MgCrV3S8 (space group R3m) / r²SCAN + spin-orbit coupling / orbital magnetic moment of vanadium with spins along c -0.017 μ_B / V orbital moment for magnetization along the a axis -0.021 μ_B
Ni4Pt4Cu (space group I4/mmm) / r²SCAN + spin-orbit coupling / orbital magnetic moment of copper with spins along c -0.005 μ_B / Pt orbital moment for magnetization along the a axis 0.092 μ_B
TiNiRhPd (space group Pmmm) / r²SCAN + spin-orbit coupling / Ti orbital moment for magnetization along the a axis -0.004 μ_B / Ni orbital moment for magnetization along the a axis 0.033 μ_B
Cs2KGdI6 (space group Fm-3m) / r²SCAN + spin-orbit coupling / Gd orbital moment for magnetization along the a axis 0.023 μ_B